First-principles data

- orthorhombic Pd14CuGa (Amm2): DFT-r2SCAN worst-axis resistivity scaling figure of merit ρ_0 × λ 16.8 ×10⁻¹⁶ Ω m², charge-current spin polarization P_j 6 %
- monoclinic KVTeO5 (P21/c): r2SCAN+rVV10 density 4.16 g/cm^3, energy relative to competing phases -18 meV atom⁻¹, cohesive energy 4.87 eV/atom
- rhombohedral Mg4ScNb3N8 (R-3m): DFT-HSE06 calculated band gap 0.00 eV
- cubic AgTlGeF6 (F-43m), vanadium substitutional on germanium, 1 out of 4: DFT (LDA) (remark: doubtful: it includes the strain energy of another functional's geometry) energy of substitution -1.60 eV
- chalcopyrite MgSiAs2 (I-42d), temperature: 300, mass of: Si, mass: 118.7: Boltzmann equation in r2SCAN, with Si's mass set to 118.7 average lattice thermal conductivity at 300 K (BTE, r2SCAN) with the atomic mass of one element changed 14.98 W/(m K), largest eigenvalue of κ_lat (r2SCAN, phonon BTE, T = 300 K, one element's mass altered) 15.87 W/(m K), smallest principal component of the lattice thermal conductivity tensor at 300 K from the Boltzmann transport equation with r²SCAN and a modified mass for one element 14.53 W/(m K), κ_L,max/κ_L,min at 300 K (r²SCAN, BTE, mass of one element modified) 1.09, κ_lat (avg., isotopically pure, 300 K, r2SCAN-BTE, mass of one element modified) 15.21 W/(m K), mean phonon Γ/ω at 300 K (r2SCAN BTE, atomic mass of one species altered) 0.60 %
- (10-10)-oriented hexagonal Zr2RuAl3 surface (P63/mmc): DFT-r2SCAN γ_surf 1.72 J m⁻²
- Fr2NaNiF6 (I4/mmm): r2SCAN+U Curie temperature (Tc) 1.7 K, magnetic transition temperature (MFA) 2.2 K, paramagnetic Curie–Weiss temperature 2.2 K, spin wave (SW) bandwidth W_SW 2.4 meV, spin-wave stiffness 6.9 meV Å², exchange stiffness A 0.02 pJ/m
- triclinic HgGa2TeS3 (P1): r2SCAN+rVV10 principal component of the electric field gradient at the tellurium site -22.3 ×10²¹ V/m², asymmetry parameter η of the Te EFG tensor 0.39
- trigonal Ca2Bi2Se5 (P-3m1), neutral V_Se center: HSE06+D3 change in total cell magnetization due to one vacancy 0.00 Bohr magnetons
- orthorhombic Ca2Zn3Al5 (Ibam): DFT-r2SCAN shear modulus G 43.4 GPa, E 107 GPa, Poisson coefficient 0.23, density 3.51 g/cm^3, bulk modulus of elasticity 65.9 GPa, universal anisotropy index A^U 0.10
- monoclinic ZnBi2O6 (C2): MACE-MPA-0 (machine-learned potential) heat of formation -1.02 eV/atom
- trigonal Sc2Pd3In (P-3m1): DFT-r2SCAN shear modulus G 39.8 GPa, E 108 GPa, Poisson coefficient 0.36, density 8.25 g/cm^3, bulk modulus of elasticity 127 GPa, universal anisotropy index A^U 0.89
- C-type VP3O9: r2SCAN+U stiffness coefficient c11 131 GPa, stiffness coefficient c12 35.1 GPa, stiffness coefficient c13 19.0 GPa, stiffness coefficient c22 119 GPa, stiffness coefficient c23 31.6 GPa, stiffness coefficient c33 94.2 GPa
- cubic TiRuIrGa (F-43m), n-type conduction: HSE06 + spin-orbit coupling maximum S²σ/τ at 300 K 47 ×10¹⁰ W/(m K² s), maximum S²σ/τ at 600 K 87 ×10¹⁰ W/(m K² s), maximum S²σ/τ at 900 K 110 ×10¹⁰ W/(m K² s)
- tetragonal Li2SrBe4O6 (P4/ncc): DFT-HSE06 calculated band gap 7.25 eV
- CuPS3 (C2/m): DFT-r2SCAN (remark: elastically unstable) stiffness coefficient c11 52.2 GPa, stiffness coefficient c12 19.4 GPa, stiffness coefficient c13 11.1 GPa, stiffness coefficient c22 48.1 GPa, stiffness coefficient c23 5.8 GPa, stiffness coefficient c33 24.3 GPa
- (103)-oriented tetragonal BaRh2GaGe surface (I4mm), terminated by Rh over Ge: DFT-r2SCAN work function 3.53 eV
- trigonal Pb2NiF6 (P-3): PBEsol+DMFT highest long-lived on-site d-electron moment in the paramagnetic (PM) phase 1.934 Bohr magnetons, maximum equal-time d-shell moment 1.951 Bohr magnetons
- Ta3W2Mo3 (Pmmm): DFT-r2SCAN Bader volume averaged over Ta sites 14.9 Å³, Bader volume averaged over W sites 18.6 Å³, Bader volume averaged over Mo sites 16.6 Å³
- tetragonal YFeCuSi2 (I-4m2): DFT-r2SCAN worst-axis resistivity scaling figure of merit ρ_0 × λ 22.4 ×10⁻¹⁶ Ω m²
- tetragonal HfFeGa5 (P4/mmm), uniaxial strain ∥ [100]: -3.6%, transverse dimensions constant: DFT-PBEsol lowest zone-centre optic mode frequency (negative when imaginary) 99.10 cm⁻¹
- (210)-oriented cubic ordered Cd0.25Zn0.75Se surface (P-43m): r2SCAN+rVV10 γ_surf 0.64 J m⁻²
- Si(111) contacted by ErS: DFT-r2SCAN interfacial energy σ 0.56 J m⁻²
- hexagonal VMo2TaS8 (P-6m2), neutral Ta_Mo center, 36 atoms/cell: rVV10 N(E) within ~0.4 eV of E_F 0.392 states/eV per atom, spin polarisation near the Fermi level -12.92 %, net spin magnetic moment per cell 2.681 Bohr magnetons, largest single-site spin moment (m_max) 0.822 Bohr magnetons
- hexagonal W3MoTe2Se6 (P-6m2): r2SCAN+rVV10 Pugh's ratio B/G 1.36, longitudinal wave speed c_L 3.33 km/s, transverse sound velocity 2.03 km/s, Debye-averaged speed of sound 2.24 km/s, Debye temp. 239 K, κ_min 0.53 W/(m K)
- A-type Y2O3 (P-3m1): DFT-HSE06 calculated band gap 5.75 eV [measured: Y2O3 (Ia-3): band gap = 5.7 eV]
- tetragonal BaCuAsF (P4/nmm): DFT-r2SCAN principal component of the electric field gradient at the fluorine site 1.01 ×10²¹ V/m², asymmetry parameter η of the F EFG tensor 0.00
- CaHg5In2 (I4/mmm): DFT-r2SCAN density 10.54 g/cm^3, energy relative to competing phases 7 meV atom⁻¹, Fermi-level density of states 0.36 per eV per atom
- CmS2 (P21/m): DFT-r2SCAN V/N 20.8 Å^3/atom
- (103)-oriented tetragonal Ba3Lu2O6 surface (I4/mmm), terminated by Ba over 2 O, from the bulk band edges: DFT-HSE06 valence band maximum below the vacuum level 4.05 eV
- Gd5As2O10I (C2/m), 155Gd Mössbauer spectrum: DFT-r2SCAN average Mössbauer isomer shift (IS) referenced to a source in a matrix of SmPd3 0.54 mm/s
- monoclinic K2AgAs3Se6 (P21/c), Sr_Ag center: DFT-HSE06 (remark: further charges may be stable) (+/-) CTL above the VBM 1.45 eV, (+/-) CTL below the CBM 0.69 eV